Calculations on hexagonal Fe2ZrF10 [P-6m2, no. 187] with DFT (r2SCAN) yield a largest local moment of 4.02 μ_B, a μ_0M_s of 0.00 T and a magnetic energy difference ΔE = E_other − EFM (lowest-energy other order) of -120 meV per magnetic atom. Calculations on Mn4B6O13 [I-43m] with r2SCAN+U yield a calculated Eg^dir of 3.61 eV. Calculations on the neutral point defect V_Hf (site 1 of 2) in trigonal Hf3ZrSe8 [P-3m1, no. 164] (36-atom cell, chemical potentials of the pure elements) with PBE+D3(BJ) yield an E_form of 7.27 eV. Calculations on rhombohedral Cd4ZnO5 [R-3m, no. 166] ((0001) plane strained biaxially by +1.6%, remaining dimensions unchanged) with DFT (LDA) (remark: doubtful) yield an electronic density of states near the Fermi level (within about 0.2 eV) of 0.037 states/eV per atom. With PBE+rVV10L, we obtain for 1T-SnS2 (remark: doubtful) an orientationally averaged effective hole mass (harmonic average) of 1.535 m₀. With r2SCAN, of the electrons alone, we obtain for YBr4O(ClO2) [P-1] a birefringence magnitude of 0.673 and an optical refractive index of 2.010. With hybrid DFT (HSE06), we obtain for BaO2 [P63/mmc] a calculated band gap of 4.41 eV. With DFT (r2SCAN), we obtain for orthorhombic Ra2CuCd [Pmmm, no. 47] a D_calc of 6.54 g/cm^3, a signed distance to the hull of all other phases (positive above) of 50 meV/atom, a cohesive energy Ec of 2.06 eV atom⁻¹ and a N(EF) of 0.67 per eV per atom. With DFT (r2SCAN), we obtain for the neutral point defect C_In in Nb2InC MAX phase (supercell of 32 atoms) an electronic density of states near the Fermi level (within about 0.4 eV) of 0.440 states/eV per atom. Calculations on rhombohedral AgBiTe2 [R-3m, no. 166] with DFT (PBEsol) yield an E_form of -0.14 eV atom⁻¹. With DFT (PBE), we obtain for Cu4Hf3O8 [R-3m] a D_calc of 7.09 g/cm^3, a signed distance to the hull of all other phases (positive above) of 151 meV/atom and a cohesive energy Ec of 5.97 eV atom⁻¹. With MACE-MPA-0 (machine-learned potential), we obtain for cubic CaCd [Pm-3m, no. 221] (in the unit cell of SrCd) a polycrystalline longitudinal sound velocity of 2.824 km/s, a polycrystalline shear wave velocity of 1.837 km/s and a Debye temperature derived from elastic moduli of 185.2 K. With DFT (r2SCAN), we obtain for ThOs2Si2 [I4/mmm] a bulk resistivity at room temperature of 22.5 uOhm cm. Calculations on TaWC [P3m1] with DFT (r2SCAN) yield a minimum optical phonon frequency ω_min at the Γ point (imaginary modes negative) of 137.3 1/cm, a phonon-limited in-plane resistivity ρab at room temperature of 13.18 uOhm cm, a c-axis resistivity due to electron-phonon scattering at room temperature of 10.05 uOhm cm, an electron-phonon coupling strength λ of 0.373 and a mean free path of electrons at room temperature of 9.600 nm. Calculations on hexagonal NaCu3Pb5 [P6/mmm, no. 191] with DFT (r2SCAN) yield an E_form of 0.05 eV atom⁻¹. Calculations on MgPdZn2 [Fm-3m] with DFT (r2SCAN) yield a hyperbolic bandwidth of 0.00 eV, a C* of 22, a lightness L* of 75, a CIELAB red–green component of 22, a CIE 1976 colour parameter b* of 0.00 and a lowest plasma energy Ep over electric-field directions of 8.56 eV. With PET-MAD-S 1.6 (machine-learned potential), we obtain for trigonal CuRh [P-3m1, no. 164] (in the unit cell of RuRh) (remark: without LO-TO splitting) a top zone-centre optical mode of 210 1/cm. With r2SCAN+rVV10, we obtain for monoclinic MgSc2Te2Br4 [C2/m, no. 12] a DOS effective mass of electrons mde of 1.82 m₀, a lightest principal electron mass of 0.34 m₀, a vertical energy gap from the conduction band edge to the next band up of 0.34 eV, a m*_DOS,h of 1.85 m₀, a hole effective mass in the lightest direction of 0.22 m₀ and a mh* along the heaviest direction of 22.16 m₀. With DFT (r2SCAN), we obtain for hexagonal ZrCo3BeB [P6/mmm, no. 191] a largest local moment of 0.62 μ_B, a μ_0M_s of 0.06 T, an absolute DOS spin polarization at EF of 15 % and a magnetic energy difference ΔE = E_other − EFM (lowest-energy other order) of -4 meV per magnetic atom. With r2SCAN+rVV10, we obtain for hexagonal ThBeC [P63/mmc, no. 194] a D_calc of 10.34 g/cm^3, a signed distance to the hull of all other phases (positive above) of 71 meV/atom, a cohesive energy Ec of 6.26 eV atom⁻¹ and a N(EF) of 0.18 per eV per atom. Calculations on tetragonal CaYBe4Si4 [P4/mmm, no. 123] with DFT (r2SCAN) yield a volume of 14.9 Å³/atom. Calculations on tetragonal TiTa2 [I4/mmm, no. 139] with DFT (PBE) yield an E_form of 0.07 eV atom⁻¹. Calculations on monoclinic NaBi2InO6 [P21, no. 4] with DFT (r2SCAN) yield an E_form of -1.40 eV atom⁻¹. Calculations on a 2D form of ZrS2 (uniaxial strain εyy = +2.4%, y in-plane and ⊥ shortest lattice vector) with DFT (PBEsol) yield a minimum optical phonon frequency ω_min at the Γ point (imaginary modes negative) of 150.7 1/cm.